First-principles data

compound, space group, system, functional, remark, result, observed
monoclinic Ni3Cu4 (100) surface, C2/m, 5.4 Å thick film, PBEsol+DMFT, -, electronic specific-heat coefficient γ 144.20 mJ/(mol K²), -
orthorhombic CaNi2O3(O2), Pmmn, -, r2SCAN+U, -, vibrational entropy at 50 K 8.0 J/(mol K); vibrational entropy at 100 K 32.0 J/(mol K); vibrational entropy at 200 K 91.2 J/(mol K); vibrational entropy at 298 K 144.8 J/(mol K); vibrational entropy at 600 K 263.2 J/(mol K); vibrational entropy at 1000 K 360.0 J/(mol K), -
orthorhombic Ba3Ag11, Immm, -, DFT-r2SCAN, -, formation energy relative to the convex hull 21 meV atom⁻¹; cohesive energy 2.87 eV atom⁻¹; DOS at the Fermi level 0.31 per eV per atom; band value of the electronic specific heat coefficient 10.4 mJ/(mol K²); D_calc 7.80 g/cm3, -
tetragonal AgIn2Te4, I-4, -, r2SCAN+rVV10, -, formation energy relative to the convex hull 65 meV atom⁻¹; cohesive energy 2.92 eV atom⁻¹; DOS at the Fermi level 0.62 per eV per atom; band value of the electronic specific heat coefficient 10.15 mJ/(mol K²); D_calc 6.02 g/cm3; energy of formation including the spin-orbit interaction -0.281 eV atom⁻¹, -
orthorhombic Cr2Te2BrCl, Pmm2, -, r2SCAN+rVV10, -, vibrational entropy at 50 K 27.0 J/(mol K); vibrational entropy at 100 K 79.8 J/(mol K); vibrational entropy at 200 K 162.6 J/(mol K); vibrational entropy at 298 K 217.2 J/(mol K); vibrational entropy at 600 K 319.2 J/(mol K); vibrational entropy at 1000 K 394.8 J/(mol K), -
tetragonal Sc2NiIr, P4/mmm, -, DFT-r2SCAN, -, formation energy relative to the convex hull 30 meV atom⁻¹; cohesive energy 5.75 eV atom⁻¹; DOS at the Fermi level 0.52 per eV per atom; band value of the electronic specific heat coefficient 4.92 mJ/(mol K²); D_calc 8.77 g/cm3; energy of formation including the spin-orbit interaction -0.787 eV atom⁻¹, -
orthorhombic Y2ScIrGa3Ge2, Amm2, -, DFT-r2SCAN, -, formation energy relative to the convex hull 3 meV atom⁻¹; cohesive energy 4.84 eV atom⁻¹; DOS at the Fermi level 0.24 per eV per atom; band value of the electronic specific heat coefficient 5.04 mJ/(mol K²); D_calc 7.53 g/cm3; energy of formation including the spin-orbit interaction -0.879 eV atom⁻¹, -
Co2Cu3In5, P3m1, at 8 GPa, PBEsol+DMFT, -, electronic specific-heat coefficient γ 38.06 mJ/(mol K²), -
orthorhombic Ca2IrPdZn, Imm2, -, DFT-r2SCAN, -, formation energy relative to the convex hull 19 meV atom⁻¹; cohesive energy 3.96 eV atom⁻¹; DOS at the Fermi level 0.35 per eV per atom; band value of the electronic specific heat coefficient 4.10 mJ/(mol K²); D_calc 7.17 g/cm3; energy of formation including the spin-orbit interaction -0.578 eV atom⁻¹, -
tetragonal Co2ZnAl3 (101) surface, P4/mmm, 5.5 Å thick film, PBEsol+DMFT, -, electronic specific-heat coefficient γ 15.936 mJ/(mol K²), -
monoclinic CoIr2Ge4, C2/m, -, PBEsol+DMFT, -, electronic specific-heat coefficient γ 12.635 mJ/(mol K²), -
YFeIn, C2/m, at 2 GPa, PBEsol+DMFT, -, electronic specific-heat coefficient γ 14.751 mJ/(mol K²), -
tetragonal Ta2Mn3Al, P4/mmm, (110) plane strained biaxially by -3.6%, PBEsol+DMFT, -, electronic specific-heat coefficient γ 25.482 mJ/(mol K²), -
VB2, R-3m, -, DFT-r2SCAN, -, standard entropy at 298.15 K 34.74 J/(mol K), VB2 (P6/mmm): standard entropy = 30.12 J/(mol K) (298.15 K)
rhombohedral InCr2VO6, R3, -, r2SCAN+U, -, vibrational entropy at 50 K 5 J/(mol K); vibrational entropy at 100 K 28 J/(mol K); vibrational entropy at 200 K 95 J/(mol K); vibrational entropy at 298 K 160 J/(mol K); vibrational entropy at 600 K 308 J/(mol K); vibrational entropy at 1000 K 429 J/(mol K), -
monoclinic Pd5B2, C2/c, -, DFT-r2SCAN, -, vibrational entropy at 50 K 20.3 J/(mol K); vibrational entropy at 100 K 68.6 J/(mol K); vibrational entropy at 200 K 151.2 J/(mol K); vibrational entropy at 298 K 210.7 J/(mol K); vibrational entropy at 600 K 324.8 J/(mol K); vibrational entropy at 1000 K 412.3 J/(mol K), -
hexagonal HfNi6Ge6, P6/mmm, (0001) plane strained biaxially by -1.5%, PBEsol+DMFT, -, electronic specific-heat coefficient γ 24.41 mJ/(mol K²), -
monoclinic NaV2Br6, C2/m, -, r2SCAN+U+rVV10, -, formation energy relative to the convex hull 23 meV atom⁻¹; DOS at the Fermi level 0.40 per eV per atom; band value of the electronic specific heat coefficient 8.55 mJ/(mol K²); D_calc 4.16 g/cm3, -
trigonal Ca3V2Cu2P4, P-3m1, -, DFT-r2SCAN, -, formation energy relative to the convex hull 54 meV atom⁻¹; cohesive energy 4.33 eV atom⁻¹; DOS at the Fermi level 0.32 per eV per atom; band value of the electronic specific heat coefficient 8.1 mJ/(mol K²); D_calc 3.88 g/cm3, -
CsCl-type MgRh, -, -, DFT-r2SCAN, -, formation energy relative to the convex hull 0.0 meV atom⁻¹; cohesive energy 4.04 eV atom⁻¹; DOS at the Fermi level 0.45 per eV per atom; band value of the electronic specific heat coefficient 2.12 mJ/(mol K²); D_calc 7.16 g/cm3, -
CuFeCr4Se8, F-43m, -, DFT-r2SCAN, -, heat capacity Cv at 50 K 87 J/(mol K); heat capacity Cv at 100 K 211 J/(mol K); heat capacity Cv at 200 K 302 J/(mol K); heat capacity Cv at 298 K 326 J/(mol K); heat capacity Cv at 600 K 343 J/(mol K); heat capacity Cv at 1000 K 347 J/(mol K), -
hexagonal LaMg15, P-6m2, -, DFT-r2SCAN, -, formation energy relative to the convex hull 77 meV atom⁻¹; cohesive energy 1.83 eV atom⁻¹; DOS at the Fermi level 0.43 per eV per atom; band value of the electronic specific heat coefficient 16.2 mJ/(mol K²); D_calc 2.17 g/cm3, -
amorphous Ni0.8Pd0.2, -, -, DFT-r2SCAN, a learned potential made the glass, lattice vibrational entropy at 300 K 3.90 k_B per atom; ZPE 33.2 meV atom⁻¹, -
monoclinic Sr3Al2Ge4, C2/m, -, DFT-r2SCAN, -, formation energy relative to the convex hull 76 meV atom⁻¹; cohesive energy 3.64 eV atom⁻¹; DOS at the Fermi level 0.39 per eV per atom; band value of the electronic specific heat coefficient 8.19 mJ/(mol K²); D_calc 4.42 g/cm3, -